1. BaAu2GeSe4 [I222]: r2SCAN+rVV10 phonon cutoff frequency 280 1/cm, highest LO phonon frequency at Γ 280 1/cm, average phonon frequency 125 1/cm, Debye temperature θ_D from the average phonon frequency 240 K, maximum phonon gap 33 1/cm, phonon zero-point energy E_ZP 23.2 meV/atom
2. Cd5ZnO6 [#12]: DFT (r2SCAN) (remark: may be too low, without LO-TO splitting) phonon cutoff frequency 500 1/cm
3. PrY3S6 [#11]: DFT (r2SCAN) phonon cutoff frequency 362 1/cm, highest LO phonon frequency at Γ 362 1/cm, average phonon frequency 193 1/cm, Debye temperature θ_D from the average phonon frequency 370 K, maximum phonon gap 0 1/cm, phonon zero-point energy E_ZP 35.9 meV/atom
4. AgAuS4 [P2/c]: DFT (r2SCAN) phonon cutoff frequency 480 1/cm, highest LO phonon frequency at Γ 480 1/cm, average phonon frequency 203 1/cm, Debye temperature θ_D from the average phonon frequency 389 K, maximum phonon gap 115 1/cm, phonon zero-point energy E_ZP 37.7 meV/atom
5. K2ReH9 [#189]: DFT (r2SCAN) phonon cutoff frequency 2079 1/cm, average phonon frequency 896 1/cm, Debye temperature θ_D from the average phonon frequency 1719 K, maximum phonon gap 767 1/cm, phonon zero-point energy E_ZP 166.6 meV/atom, constant-volume specific heat capacity at 298 K 0.485 J/g·K
6. K2Li2TiS4 [#132]: DFT (r2SCAN) phonon cutoff frequency 512 1/cm
7. ε-Zn(OH)2: DFT (r2SCAN) phonon cutoff frequency 3444 1/cm, highest LO phonon frequency at Γ 3444 1/cm, average phonon frequency 885 1/cm, Debye temperature θ_D from the average phonon frequency 1699 K, maximum phonon gap 2072 1/cm, phonon zero-point energy E_ZP 164.7 meV/atom
8. RbNa5Be8O11 [#2]: DFT (r2SCAN) phonon cutoff frequency 1133 1/cm, highest LO phonon frequency at Γ 1133 1/cm, average phonon frequency 470 1/cm, Debye temperature θ_D from the average phonon frequency 901 K, maximum phonon gap 0 1/cm, phonon zero-point energy E_ZP 87.3 meV/atom